Calculated properties

| Crystal | Theory | Remark | Result |
|---|---|---|---|
| Pm-3m TiTc(100) on Pnma BiF3(010) | r²SCAN+rVV10 with HSE06 band edges | this method failed a lab check: a barrier's change between two metals on one substrate | ΦBp 4.38 eV |
| Pd3Ti/a-ZrO2 | r²SCAN with HSE06 band edges | a learned potential made the glass; doubtful | ΦBp 3.676 eV |
| a-Al0.8B0.2O1.5/GaN interface | r²SCAN with hybrid band edges | a learned potential made the glass | valence band step from Al0.8B0.2O1.5 to GaN 1.37 eV |
| MnAlGe on 6H-SiC(0001) | r²SCAN with HSE06 band edges | this method failed its lab check | ΦBp 2.02 eV |